Computed values

Calculations on the (110) surface plane of LiNbPd16Zn8Al6 in Fm-3m (slab: large) with r2SCAN meta-GGA yield a ΔE_H* (r2SCAN) of -0.44 eV, a ΔE_N* (r2SCAN) of -1.22 eV and an E_ads(H) − E_ads(N) (r2SCAN) of 0.78 eV.